Calculated properties

## Ge2TeSe in Pm, F_Te defect, Δμ at the growth limit of lowest defect ΔH_f
r2SCAN+rVV10 with HSE06 band edges results
remark: further charges may be stable
formation energy (E_F = E_g/2): 1.24 eV

## ZnGaPS in Pmm2
r²SCAN results
V/N: 20 Å³ per atom